DFT results

DFT (r2SCAN) gives bowieite (Rh2S3) (at a temperature of 600 K) a lattice thermal conductivity (a) of 8.3 W/(m K), a lattice thermal conductivity (b) of 11 W/(m K) and a lattice thermal conductivity (c) of 10 W/(m K).
DFT (r2SCAN) gives orthorhombic Ni3K2S4 (Fddd, No. 70) (at a temperature of 300 K) a lattice thermal conductivity (a) of 3.1 W/(m K), a lattice thermal conductivity (b) of 3.2 W/(m K) and a lattice thermal conductivity (c) of 0.43 W/(m K).